1. Ca2Rh5Ge4 (Fmmm): r2SCAN E_hull 64 meV/atom, crystal binding energy relative to isolated atoms 5.01 eV/atom, DOS at the Fermi level 0.45 per eV per atom, bare electronic specific heat coefficient γ 11.7 mJ/(mol K²), ρ_calc 7.38 g/cm³
2. WMoTeSe3 (P-6m2): r2SCAN+rVV10 50 K vibrational entropy 16.8 J/(mol K), 100 K vibrational entropy 58.2 J/(mol K), 200 K vibrational entropy 134.4 J/(mol K), 298 K vibrational entropy 187.8 J/(mol K), 600 K vibrational entropy 288.0 J/(mol K), 1000 K vibrational entropy 363.6 J/(mol K)
3. Ca5Bi3F (#140): r2SCAN+rVV10 50 K vibrational entropy 56.7 J/(mol K), 100 K vibrational entropy 144.9 J/(mol K), 200 K vibrational entropy 273.6 J/(mol K), 298 K vibrational entropy 356.4 J/(mol K), 600 K vibrational entropy 510.3 J/(mol K), 1000 K vibrational entropy 623.7 J/(mol K)
4. KTcCl6 (#166), applied [1-100]–[11-20] shear of +2.25%: PBEsol+DMFT Sommerfeld constant 60.352 mJ/(mol K²)
5. FeCo4Mn (#191), under uniaxial strain of +2.4% in the [0001] direction: PBEsol+DMFT Sommerfeld constant 77.10 mJ/(mol K²)
6. WMn2In (#123): PBEsol+DMFT Sommerfeld constant 20.064 mJ/(mol K²)
7. ZnCoSnO4 (#74): r2SCAN+U 50 K vibrational entropy 7.0 J/(mol K), 100 K vibrational entropy 30.8 J/(mol K), 200 K vibrational entropy 85.4 J/(mol K), 298 K vibrational entropy 134.4 J/(mol K), 600 K vibrational entropy 240.8 J/(mol K), 1000 K vibrational entropy 326.2 J/(mol K)
8. YCo (#221): r2SCAN E_hull 26 meV/atom, crystal binding energy relative to isolated atoms 4.51 eV/atom, DOS at the Fermi level 0.42 per eV per atom, bare electronic specific heat coefficient γ 1.98 mJ/(mol K²), ρ_calc 6.30 g/cm³
9. Sc3RhCo2Ge3 (#38): PBEsol+DMFT Sommerfeld constant 15.246 mJ/(mol K²)
10. CuAu2GeTe4 (#82): r2SCAN+rVV10 E_hull 55 meV/atom, crystal binding energy relative to isolated atoms 3.27 eV/atom, DOS at the Fermi level 0.45 per eV per atom, bare electronic specific heat coefficient γ 8.48 mJ/(mol K²), ρ_calc 7.64 g/cm³, SOC-corrected formation energy -0.031 eV/atom
11. Ba4Sb3 (#220): r2SCAN+rVV10 E_hull 31 meV/atom, crystal binding energy relative to isolated atoms 3.75 eV/atom, DOS at the Fermi level 1.10 per eV per atom, bare electronic specific heat coefficient γ 18.06 mJ/(mol K²), ρ_calc 5.33 g/cm³, SOC-corrected formation energy -1.290 eV/atom
12. MnRu2PtNi4 (#123), using the MnCo2PtNi4 cell parameters: PBEsol+DMFT Sommerfeld constant 48.784 mJ/(mol K²)